nickel(II) chromite (NiCr2O4) (space group No. 227)
functional: vdW-DF-cx
formation energy per atom: -1.67 eV per atom
measured: formation enthalpy -2.0369 eV/atom (cubic, 298 K)

ordered Mg0.5Cd0.5Se (space group No. 122)
functional: r²SCAN
electron band mass: 0.18 m₀

ilmenite-type cobalt metatitanate
functional: r2SCAN+U
F_vib(50 K): 68 meV atom⁻¹
F_vib(100 K): 68 meV atom⁻¹
F_vib(200 K): 60 meV atom⁻¹
F_vib(298 K): 46 meV atom⁻¹
F_vib(600 K): -33 meV atom⁻¹
F_vib(1000 K): -194 meV atom⁻¹

titanium trisulphide (TiS3) (space group No. 11), Al-for-S substitution (site 2 of 3), 1/24 substitution
functional: DFT-LDA
remark: doubtful
net spin magnetization integrated over the cell: 0.046 μB
maximum site-projected spin moment: 0.009 μB

NbCa2O4 (space group No. 139)
functional: GGA-PBEsol
electronic DOS in a window of about ±0.2 eV centered on the Fermi energy: 0.376 states/eV per atom

Pa2CeLiSe4 (space group No. 10)
functional: r²SCAN
Fermi-level density of states g(E_F) in the presence of SOC: 0.76 per eV per atom

ZrCoRbS3 (space group No. 11)
functional: r²SCAN
size of the Co NMR quadrupolar coupling C_Q: 19.9 MHz
highest-frequency Co NQR line: 4.20 MHz
Zr-site V_zz: 1.51 ×10²¹ V/m²
EFG asymmetry parameter η at the Zr site: 0.78
size of the Zr NMR quadrupolar coupling C_Q: 6.41 MHz
highest-frequency Zr NQR line: 1.76 MHz

LiKO (space group No. 64), electron carriers
functional: r2SCAN+SOC
absolute Seebeck coefficient S(T = 900 K) at doping level N = 1e+18 cm⁻³: -542 μV/K
absolute Seebeck coefficient S(T = 900 K) at doping level N = 1e+19 cm⁻³: -346 μV/K
absolute Seebeck coefficient S(T = 900 K) at doping level N = 1e+20 cm⁻³: -162 μV/K

PuPbAgO5 (space group No. 15)
functional: r²SCAN
distance to the convex hull: 67 meV atom⁻¹
cohesive energy E_c: 4.57 eV per atom
D_calc: 7.88 g cm⁻³
spin-orbit-corrected formation energy per atom: -1.700 eV per atom

Ta15C13 (space group Immm)
functional: r²SCAN
formation energy per atom: -0.67 eV per atom

ZnAgCaSi2 (space group No. 119), ε_biax = -1.5% in the (001) plane
functional: HSE
electronic DOS in a window of about ±0.2 eV centered on the Fermi energy: 0.148 states/eV per atom
energy difference ΔE with respect to the unstrained lattice: 4.018 meV atom⁻¹
mean in-plane normal stress in the tension-positive convention: -2.475 GPa

BAsO3 (space group No. 14)
functional: HSE
calculated energy band gap: 5.57 eV